DFT results

We ran DFT (r2SCAN) on intermetallic La6CoNi2 in P21/c and found that its worst-axis ρ0λ is 36.0 ×10⁻¹⁶ Ω m².